DFT results

* Na6W6O19(SeO3)2 (C2): r²SCAN shifted to the HSE06 gap threshold energy for direct absorption of 1 per micrometer 3.71 eV, calculated absorption onset relative to the band gap 0.22 eV, threshold energy for direct absorption of 10 per micrometer 4.71 eV, direct contribution to the absorption coefficient at 589 nm 0.00 per μm, ideal solar cell efficiency η (thickness L = 0.5 μm, direct absorption) 0.4 %
* Na3AlB4O9 (P2_1/m): r²SCAN shifted to the HSE06 gap threshold energy for direct absorption of 1 per micrometer 7.42 eV, calculated absorption onset relative to the band gap 0.66 eV, threshold energy for direct absorption of 10 per micrometer 8.38 eV, direct contribution to the absorption coefficient at 589 nm 0.00 per μm, ideal solar cell efficiency η (thickness L = 0.5 μm, direct absorption) 0.0 %
* C4H9NO3 (P212121): r²SCAN+rVV10 shifted to the HSE06 gap threshold energy for direct absorption of 1 per micrometer 6.99 eV, calculated absorption onset relative to the band gap 0.04 eV, threshold energy for direct absorption of 10 per micrometer 7.63 eV, direct contribution to the absorption coefficient at 589 nm 0.00 per μm, ideal solar cell efficiency η (thickness L = 0.5 μm, direct absorption) 0.0 %
* Li2HfI6 (R-3): r²SCAN+rVV10 shifted to the HSE06 gap threshold energy for direct absorption of 1 per micrometer 3.12 eV, calculated absorption onset relative to the band gap 0.11 eV, threshold energy for direct absorption of 10 per micrometer 3.31 eV, direct contribution to the absorption coefficient at 589 nm 0.00 per μm, ideal solar cell efficiency η (thickness L = 0.5 μm, direct absorption) 3.2 %
* Ag(C2H6N2S)(CN) (P-1): r²SCAN+rVV10 shifted to the HSE06 gap threshold energy for direct absorption of 1 per micrometer 4.36 eV, calculated absorption onset relative to the band gap 0.12 eV, threshold energy for direct absorption of 10 per micrometer 4.70 eV, direct contribution to the absorption coefficient at 589 nm 0.00 per μm, ideal solar cell efficiency η (thickness L = 0.5 μm, direct absorption) 0.0 %
* LiAt·H2O (Pmma): r²SCAN+rVV10 shifted to the HSE06 gap threshold energy for direct absorption of 1 per micrometer 3.83 eV, calculated absorption onset relative to the band gap 0.34 eV, threshold energy for direct absorption of 10 per micrometer 4.62 eV, direct contribution to the absorption coefficient at 589 nm 0.00 per μm, ideal solar cell efficiency η (thickness L = 0.5 μm, direct absorption) 0.2 %
* SrMg2ZnF8 (Cmmm): r²SCAN shifted to the HSE06 gap threshold energy for direct absorption of 1 per micrometer 8.57 eV, calculated absorption onset relative to the band gap 0.59 eV, threshold energy for direct absorption of 10 per micrometer 9.32 eV, direct contribution to the absorption coefficient at 589 nm 0.00 per μm, ideal solar cell efficiency η (thickness L = 0.5 μm, direct absorption) 0.0 %
* C15H14O2 (P-1): r²SCAN+rVV10 shifted to the HSE06 gap threshold energy for direct absorption of 1 per micrometer 3.30 eV, calculated absorption onset relative to the band gap 0.03 eV, threshold energy for direct absorption of 10 per micrometer 3.43 eV, direct contribution to the absorption coefficient at 589 nm 0.00 per μm, ideal solar cell efficiency η (thickness L = 0.5 μm, direct absorption) 2.1 %
* C26H32N2NiO2S4 (P-1): r²SCAN+rVV10 shifted to the HSE06 gap threshold energy for direct absorption of 1 per micrometer 3.33 eV, calculated absorption onset relative to the band gap 0.01 eV, threshold energy for direct absorption of 10 per micrometer 3.97 eV, direct contribution to the absorption coefficient at 589 nm 0.00 per μm, ideal solar cell efficiency η (thickness L = 0.5 μm, direct absorption) 1.6 %
* Sr2LaPaO6 (P2_1/c): r²SCAN shifted to the HSE06 gap threshold energy for direct absorption of 1 per micrometer 6.10 eV, calculated absorption onset relative to the band gap 0.68 eV, threshold energy for direct absorption of 10 per micrometer 6.39 eV, direct contribution to the absorption coefficient at 589 nm 0.00 per μm, ideal solar cell efficiency η (thickness L = 0.5 μm, direct absorption) 0.0 %
* RbBa2Mg2F9 (R3m): r²SCAN shifted to the HSE06 gap threshold energy for direct absorption of 1 per micrometer 9.49 eV, calculated absorption onset relative to the band gap 0.02 eV, threshold energy for direct absorption of 10 per micrometer 10.26 eV, direct contribution to the absorption coefficient at 589 nm 0.00 per μm, ideal solar cell efficiency η (thickness L = 0.5 μm, direct absorption) 0.0 %
* TlHgCoCl5 (C2/c): r²SCAN+U+rVV10 shifted to the HSE06 gap threshold energy for direct absorption of 1 per micrometer 3.23 eV, calculated absorption onset relative to the band gap 0.19 eV, threshold energy for direct absorption of 10 per micrometer 3.97 eV, direct contribution to the absorption coefficient at 589 nm 0.00 per μm, ideal solar cell efficiency η (thickness L = 0.5 μm, direct absorption) 3.0 %